First-principles data

r2SCAN run on glassy (ZrO₂)₀.₅₅₃(Ta₂O₅)₀.₁₇₆(MgO)₀.₁₈₉(Y₂O₃)₀.₀₈₂ (remark: a learned potential made the glass) finished: static dielectric constant = 21.897